Computed values

PbCrSeO6 (space group C2) | r²SCAN | effective electron mass at 14° to the ab-plane normal 3.8 mₑ | effective mass of electrons at an angle of 14° to the crystallographic a axis 12 mₑ | electron mass parallel to the b-axis 20 mₑ
MnBiSe2Br (space group Pnma), (010) surface, 8.0 Å film | r²SCAN (remark: not the ground state) | total magnetic moment per atom 1.00 Bohr magnetons per atom
W2O2Cl3F3 (space group Pm) | r2SCAN+rVV10 | mean shortest distance from Cl to any other atom 2.278 Å
Ca2Ga4Se7S (space group Pm) | PBEsol | relative permittivity εr (electronic contribution, averaged over directions) 7.336 | n_avg (long-wavelength limit, mean over directions) 2.708
CaAl4 (space group I4/mmm) | r²SCAN | electronic DOS at the Fermi energy 0.28 per eV per atom
LaPtSiGe (space group Amm2) | BEEF-vdW (remark: doubtful: it includes the strain energy of another functional's geometry) | mixing energy relative to LaPtSi2 and LaPtGe2 in the Cmcm structure 14.71 meV per atom
Ni5Pt7 (space group P-1) | r²SCAN | cell volume per atom 13.6 Å3/atom
LiYCu2P2 (space group P-3m1) | r²SCAN | ε2^inter(3 eV) 13 | ε2^inter(5 eV) 9.1
amorphous Si0.482C0.365N0.153:H (15 at.% H, mass density 2.603 g cm⁻³) | r2SCAN with HSE06's shift (remark: a learned potential made the glass; this method failed a lab check: refractive index) | RI at 633 nm 2.447
Pd12CuIn3 (space group P4/mmm) | r²SCAN | Vzz(Cu) 0.20 ×10²¹ V/m² | copper electric field gradient (EFG) asymmetry parameter 0.00 | Cu quadrupolar coupling constant CQ (absolute value) 1.04 MHz | highest Cu NQR frequency 0.522 MHz
Sc7Sn3C2 (space group Cmmm) | r²SCAN | enthalpy of formation -0.83 eV atom⁻¹
Ru2AlP (space group P4/mmm) | r²SCAN | average interband contribution to Im(ε) in the 800–2500 nm range 9.8
MgAgCu2 (space group I4/mmm) | TPSS | mean density of states in a window of roughly ±0.2 eV centred on EF 0.295 states/eV per atom | average electron speed at the Fermi level 11.66 10⁵ m/s
YInSe3 (space group R3m) | LDA (remark: doubtful: it includes the strain energy of another functional's geometry) | enthalpy of formation -1.17 eV atom⁻¹
Nb2Ni(1 0 0) surface (space group I4/mcm), d_slab = 12.3 Å | PBEsol | surface energy γ 2.76 J m-2
MgV2O5 (space group Cmcm) | r2SCAN+rVV10 | enthalpy of formation -2.75 eV atom⁻¹